RbTiI₃ (space group C2/m) | r²SCAN+U+rVV10 | mass density: 4.37 g/cc | formation enthalpy with spin-orbit coupling: -1.274 eV/atom